First-principles data

compound	space group	theory	result
Zn6TiO8	Fm-3m	PBEsol+U	unit cell volume 617.2 Å³; number of atoms in the cell 60; volume per atom 10.29 Å³
Ti4Nb3Ni	P4/mmm	r2SCAN	unit cell volume (8 atoms) 131.0 Å³
CsRbK2OI2	I4mm	rSCAN	unit cell volume 545.5 Å³; number of atoms in the cell 14
NbRh3	Pm-3m	r2SCAN+SOC	unit cell volume (4 atoms) 57.83 Å³
FeV2O5	Cmcm	PBE+U	unit cell volume 378.9 Å³; number of formula units Z 4
GeSi7	P-43m	Tersoff (force field)	unit cell volume (8 atoms) 162.7 Å³
Hg3Cd5S8	R3m	vdW-DF-cx	unit cell volume (hexagonal axes) 1227 Å³; number of formula units Z 3
Xe	Fm-3m	LDA	unit cell volume (4 atoms) 200.5 Å³
Y2TlAg	Fm-3m	LDA	unit cell volume (16 atoms) 379.5 Å³; volume per atom 23.72 Å³
C9H5N	P-1	r2SCAN+D3(BJ)	unit cell volume 324.9 Å³; number of formula units Z 2; volume per atom 10.83 Å³
Rb2NiF6	Fm-3m	TPSS	unit cell volume 635.8 Å³; number of atoms in the cell 36
Rb2MnCl4	I4/mmm	HISS	unit cell volume 415.5 Å³; number of formula units Z 2